Calculated properties

RPBE run on RhCo4Ag [P-6] (remark: another spin order may be lower) finished: magnetic moment per formula unit = 8.03 μB
DFT-r2SCAN run on Sr₃TiO₅ [P4/mmm, No. 123] finished: net moment = 0.00 μB per formula unit
DFT-r2SCAN run on W₃C₂ [Pnma, No. 62] finished: total magnetic moment = 0.00 μB/formula unit
DFT-r2SCAN run on Co₄Ni₃ [Cm, No. 8] (remark: another spin order may be lower) finished: total spin moment per formula unit = 9.28 μB
DFT-r2SCAN run on Mn3Fe3Ga2 [Pmmm] finished: magnetic moment per formula unit = 0.00 μB
DFT-r2SCAN run on Co₂FeAl₃O₈ [R-3m, No. 166] finished: magnetic moment = 0.00 μB/formula unit
DFT-r2SCAN run on Ba₃Cr₂MnRu₃H₁₈ [Cc, No. 9] finished: net moment = 0.00 μB per formula unit
r²SCAN+rVV10 run on Mg₃Te₂Se [Cc, No. 9] finished: magnetic moment = 0.00 μB/formula unit
r²SCAN+rVV10 run on MgSb₂I₂ [R-3m, No. 166] finished: magnetic moment per formula unit = 0.00 μB
DFT-r2SCAN run on Lu₁₅Co₁₆Ni₁₇ [F-43m, No. 216] finished: total spin moment per formula unit = 21.33 μB
DFT-r2SCAN run on InSnO₃ [P-31m, No. 162] finished: net moment = 0.00 μB per formula unit
r²SCAN+rVV10 run on Al₂GeSe [P-4m2, No. 115] finished: net magnetic moment = 0.00 μB/formula unit
r²SCAN+rVV10 run on MgAlSbSe [Pca2₁, No. 29] finished: net magnetic moment = 0.00 μB per formula unit
DFT-HSE06 run on Fe₂PtPd [Cmmm, No. 65] finished: net magnetic moment per formula unit = 7.41 μB
DFT-r2SCAN run on CoIr₂Pd₃ [R32, No. 155] (remark: another spin order may be lower) finished: total spin moment = 4.19 μB/formula unit
DFT-r2SCAN run on BaSrRhO₄ [I4mm, No. 107] finished: magnetic moment = 1.07 μB per formula unit